crystal  symmetry  system  method  remark  result
YSi3  I4/mmm, tetragonal  Co at the Si position (CoSi) (site 2 of 2), 1-in-24 replacement  HSE06 hybrid DFT  -  DOS near EF (about ±0.4 eV) 0.295 states/eV per atom
Y3Au4Si4  Immm, orthorhombic  -  BEEF-vdW  -  DOS near EF (about ±0.4 eV) 0.383 states/eV per atom
Ta6GaSb  Pm-3  neutral Sb-on-Ta antisite, 32-atom cell  DFT (PBEsol)  -  DOS near EF (about ±0.4 eV) 0.763 states/eV per atom
Ti4MoNi  P4/mmm, tetragonal  -  vdW-DF3-opt2  -  DOS near EF (about ±0.4 eV) 1.356 states/eV per atom
AuAl  Pnma, orthorhombic  Ga at the Au position (GaAu), x_Ga = 6.25%  DFT (PBEsol)  doubtful: the cells may differ in a second way, such as a distortion that only some of them made, so their differences needn't come from the stated change  DOS near EF (about ±0.4 eV) 0.221 states/eV per atom
Ni2ZnSn3Pb  Cm, monoclinic  -  r2SCAN+rVV10  -  DOS near EF (about ±0.4 eV) 0.373 states/eV per atom; mixing enthalpy with respect to R-3m Ni2ZnSn4 and R-3m Ni2ZnPb4 11.14 meV/atom
HfNbSe2Te2  P3m1  -  LAK  -  DOS near EF (about ±0.4 eV) 0.415 states/eV per atom
SnGe2C  R3m, rhombohedral  -  optB86b-vdW  -  DOS near EF (about ±0.4 eV) 0.083 states/eV per atom
Ti3AgAl4  P2/m  W substituting for Ti (next to 8 Al and 4 Ti), 8.33% W  DFT (PBEsol)  -  DOS near EF (about ±0.4 eV) 0.684 states/eV per atom
SrAg8Ga4  C2/m  neutral Ag vacancy (14-fold site), 26-atom cell  HSE06 hybrid DFT  -  DOS near EF (about ±0.4 eV) 0.269 states/eV per atom
Hf2ZrCN2  C2/m  -  r2SCAN meta-GGA  -  DOS near EF (about ±0.4 eV) 0.248 states/eV per atom
Pd7Cu4In  P-1, triclinic  neutral antisite Pd on the Cu sublattice (PdCu) (next to 3 Cu and 9 Pd), 24-atom host supercell  HSEsol  doubtful: the average over energy may be far from the value at the Fermi level itself, and can even change the other way  DOS near EF (about ±0.4 eV) 0.326 states/eV per atom
VSn3S4Te4  P3m1, trigonal  -  rMS-RPBEl  -  DOS near EF (about ±0.4 eV) 0.396 states/eV per atom; near-EF spin polarization 27.84 %; maximum atom-resolved spin moment 1.538 μB
Zr3PdAu5Al3  Imm2, orthorhombic  -  N12  -  DOS near EF (about ±0.4 eV) 0.330 states/eV per atom
NbC  P-62m, hexagonal  -  WC  -  DOS near EF (about ±0.4 eV) 0.639 states/eV per atom
LaNiSiN  P4/nmm  P substituting for N, 1 in 8  r2SCAN meta-GGA  -  DOS near EF (about ±0.4 eV) 0.456 states/eV per atom
WMo3  C2/m  -  rev-vdW-DF2  -  DOS near EF (about ±0.4 eV) 0.635 states/eV per atom
PuNi2Si2  I4/mmm, tetragonal  -  HSE06 hybrid DFT  -  DOS near EF (about ±0.4 eV) 0.778 states/eV per atom; maximum atom-resolved spin moment 4.618 μB
La2MnIr3Si4  C222, orthorhombic  Ge at the Si position (GeSi) (site 3 of 3), 1-in-12 replacement  HSE06 hybrid DFT  -  DOS near EF (about ±0.4 eV) 0.452 states/eV per atom; near-EF spin polarization 1.95 %; net spin magnetisation per cell 11.8 μB; maximum atom-resolved spin moment 4.096 μB
CdSe  Fm-3m, cubic  Li at the Cd position (LiCd), x_Li = 12.5%  DFT (PBEsol)  -  DOS near EF (about ±0.4 eV) 0.431 states/eV per atom
BaMgAu2Sn  F222  -  HSE12s  -  DOS near EF (about ±0.4 eV) 0.405 states/eV per atom
Ga2AlTe4  C2, monoclinic  -  MVS  doubtful: the cells may differ in a second way, such as a distortion that only some of them made, so their differences needn't come from the stated change  DOS near EF (about ±0.4 eV) 0.452 states/eV per atom
TiMoSi  Pnma, orthorhombic  Pt at the Mo position (PtMo), 1-in-8 replacement  r2SCAN meta-GGA  -  DOS near EF (about ±0.4 eV) 0.552 states/eV per atom
Sr2YO3  P-3m1, trigonal  P-3m1 ordering, 17% unlike pairs  HISS+SOC  -  DOS near EF (about ±0.4 eV) 0.162 states/eV per atom
Ir6Rh6Ti3Al  Fmm2, orthorhombic  -  vdW-DF3-opt1  -  DOS near EF (about ±0.4 eV) 0.834 states/eV per atom
Sn5SiGe6  P3m1, trigonal  biaxial ε∥ = -3%, (0001) plane  r2SCAN meta-GGA  -  DOS near EF (about ±0.4 eV) 0.076 states/eV per atom; energy difference ΔE with respect to the unstrained lattice 23.12 meV/atom; mean in-plane stress σ∥ (positive = tensile) -4.559 GPa
La3Pt2Si4  C2/m  -  MS-B86bl  -  DOS near EF (about ±0.4 eV) 0.571 states/eV per atom
SrLaAg2Si2  Pmma  -  TM  -  DOS near EF (about ±0.4 eV) 0.514 states/eV per atom
Al3Pt2  P-3m1  -  HSE12  -  DOS near EF (about ±0.4 eV) 0.152 states/eV per atom
Zr5AgSn3  P6_3/mcm, hexagonal  neutral Ag vacancy (VAg), 36-atom host supercell  r2SCAN+SOC  -  DOS near EF (about ±0.4 eV) 0.688 states/eV per atom
BaPdP  P-6m2, hexagonal  neutral Pd vacancy (VPd), 24-atom host supercell  HLE17  doubtful  DOS near EF (about ±0.4 eV) 0.492 states/eV per atom
ZrV2SnSe8  C2  -  rMS-RPBEl  -  DOS near EF (about ±0.4 eV) 0.417 states/eV per atom; near-EF spin polarization 62.49 %; maximum atom-resolved spin moment 1.445 μB